According to r2SCAN+rVV10, Cs2Ca3Cl8 (space group C2/m) has a dNN(Ca–Cl) of 2.70 Å and a dNN(Cs–Cl) of 3.37 Å.
According to r²SCAN, Hf2ZrNiRh2Al3 (space group Amm2) has a dNN(Ni–Al) of 2.43 Å, a dNN(Rh–Al) of 2.70 Å, a dNN(Hf–Rh) of 2.74 Å and a dNN(Zr–Rh) of 2.76 Å.
According to r²SCAN, Ta3VGa2C2 (space group P3m1) has a dNN(V–C) of 2.05 Å, a dNN(Ta–C) of 2.17 Å, a dNN(V–Ga) of 2.69 Å and a dNN(Ta–Ga) of 2.80 Å.
At the r2SCAN+U+rVV10 level, Ni(CH3O2N2)2·2H2O (space group C2/c) shows a dNN(O–H) of 0.99 Å, a dNN(N–H) of 1.02 Å, a dNN(C–O) of 1.27 Å and a dNN(Ni–O) of 2.04 Å.
At the r²SCAN level, Ca3In3Ga8 (space group Immm) shows a first-neighbor distance r(Ga–Ga) of 2.51 Å, a dNN(In–Ga) of 2.78 Å, a first-neighbor distance r(In–In) of 3.11 Å and a dNN(Ca–Ga) of 3.21 Å.
At the r²SCAN level, MnCo2Al3 (space group P4/mmm) shows a dNN(Co–Al) of 2.44 Å and a dNN(Mn–Al) of 2.60 Å.
At the r²SCAN level, KCaBO3 (space group C2/m) shows a dNN(B–O) of 1.38 Å, a dNN(Ca–O) of 2.28 Å and a dNN(K–O) of 2.57 Å.
At the r²SCAN level, Y3Ga5HfO14 (space group P321) shows a dNN(Ga–O) of 1.80 Å, a dNN(Hf–O) of 2.08 Å and a dNN(Y–O) of 2.25 Å.
At the r²SCAN level, FeRh12Pt3 (space group P4/mmm) shows a dNN(Fe–Rh) of 2.66 Å, a first-neighbor distance r(Rh–Rh) of 2.66 Å and a dNN(Rh–Pt) of 2.70 Å.
According to r2SCAN+rVV10, Cu2SnCl6 (space group R-3) has a dNN(Cu–Cl) of 2.22 Å and a dNN(Sn–Cl) of 2.48 Å.
According to r²SCAN, Sc2Au2Sn (space group P4/mbm) has a first-neighbor distance r(Au–Au) of 2.79 Å, a dNN(Sc–Au) of 2.80 Å and a dNN(Au–Sn) of 2.98 Å.
According to r²SCAN, YBiSn2O7 (space group Imma) has a dNN(Sn–O) of 2.05 Å, a dNN(Y–O) of 2.23 Å and a dNN(Bi–O) of 2.33 Å.
At the r²SCAN level, PdCu6Au12 (space group R-3) shows a dNN(Cu–Au) of 2.69 Å and a dNN(Pd–Au) of 2.86 Å.
According to r2SCAN+rVV10, Cs2PtI4Br2 (space group I4/mmm) has a dNN(Pt–Br) of 2.50 Å, a dNN(Pt–I) of 2.69 Å and a dNN(Cs–Br) of 3.93 Å.
At the r2SCAN+rVV10 level, K2LiSnCl5 (space group Cmc2_1) shows a dNN(Li–Cl) of 2.34 Å, a dNN(Sn–Cl) of 2.51 Å and a dNN(K–Cl) of 3.03 Å.
At the r2SCAN+rVV10 level, Rb3Sb2Br9 (space group P-3m1) shows a dNN(Sb–Br) of 2.66 Å and a dNN(Rb–Br) of 3.85 Å.
At the r2SCAN+rVV10 level, C10H18Cl2N2O4Zn (space group C2/c) shows a dNN(N–H) of 1.03 Å, a dNN(H–C) of 1.09 Å, a dNN(C–O) of 1.24 Å, a dNN(Zn–O) of 1.96 Å and a dNN(Zn–Cl) of 2.24 Å.
According to r2SCAN+U, Ba3Fe2ScO8 (space group P2/c) has a dNN(Fe–O) of 1.78 Å, a dNN(Sc–O) of 2.10 Å and a dNN(Ba–O) of 2.49 Å.
At the r2SCAN+rVV10 level, C16H16CuN2S4 (space group P2_1/c) shows a dNN(H–C) of 1.08 Å, a dNN(N–C) of 1.33 Å, a first-neighbor distance r(C–C) of 1.39 Å, a dNN(C–S) of 1.72 Å and a dNN(Cu–S) of 2.28 Å.
At the r²SCAN level, Y4MnZn (space group P-1) shows a first-neighbor distance r(Mn–Mn) of 2.61 Å and a dNN(Y–Zn) of 2.90 Å.
At the r²SCAN level, ZrRh4Zn2Ge (space group P4/mmm) shows a dNN(Rh–Ge) of 2.58 Å, a dNN(Rh–Zn) of 2.58 Å and a dNN(Zr–Rh) of 2.73 Å.
According to r2SCAN+rVV10, C5H12BaCl2O11P2 (space group C2/m) has a dNN(H–O) of 0.97 Å, a dNN(H–C) of 1.09 Å, a dNN(C–O) of 1.20 Å, a dNN(P–O) of 1.49 Å, a dNN(C–Cl) of 1.79 Å and a dNN(Ba–O) of 2.69 Å.
At the r2SCAN+rVV10 level, CsRbTiS3 (space group C2/m) shows a dNN(Ti–S) of 2.20 Å, a dNN(Rb–S) of 3.30 Å and a dNN(Cs–S) of 3.52 Å.
According to r²SCAN, RbMnOsO6 (space group P312) has a dNN(Mn–O) of 1.88 Å, a dNN(Os–O) of 1.88 Å and a dNN(Rb–O) of 2.89 Å.
At the r2SCAN+rVV10 level, Fr4I3Cl (space group Cmmm) shows a dNN(Fr–Cl) of 3.64 Å and a dNN(Fr–I) of 3.82 Å.
According to r²SCAN, ZrMo2Mn9 (space group Cm) has a first-neighbor distance r(Mn–Mn) of 2.38 Å, a dNN(Mo–Mn) of 2.68 Å and a dNN(Zr–Mn) of 2.82 Å.